monoclinic MgRh₅ (space group Cm, No. 8) by r²SCAN -> resistivity times mean free path along worst axis 14.9 ×10⁻¹⁶ Ω m², spin polarisation of current 5 %
rhombohedral BaIrPd₂In₄ (space group R3̄m, No. 166) by r²SCAN -> resistivity times mean free path along worst axis 44.2 ×10⁻¹⁶ Ω m²
tetragonal Sc₃Pd₂Al (space group P4/mmm, No. 123) by r²SCAN -> resistivity times mean free path along worst axis 16.9 ×10⁻¹⁶ Ω m²
tetragonal La₂RuIr₃Ga₄ (space group P4̄m2, No. 115) by r²SCAN -> resistivity times mean free path along worst axis 30.0 ×10⁻¹⁶ Ω m²
rhombohedral Sc₃C₂ (space group R3̄c, No. 167) by r²SCAN -> resistivity times mean free path along worst axis 36.6 ×10⁻¹⁶ Ω m², spin polarisation of current 33 %
tetragonal CrRh₅Pd₂ (space group I4/mmm, No. 139) by r²SCAN -> resistivity times mean free path along worst axis 7.81 ×10⁻¹⁶ Ω m², spin polarisation of current 28 %
tetragonal BaIrAgIn₂ (space group P4/mmm, No. 123) by r²SCAN -> resistivity times mean free path along worst axis 43.4 ×10⁻¹⁶ Ω m²
tetragonal YIr₄Zn₈ (space group I4/mmm, No. 139) by r²SCAN -> resistivity times mean free path along worst axis 19.2 ×10⁻¹⁶ Ω m²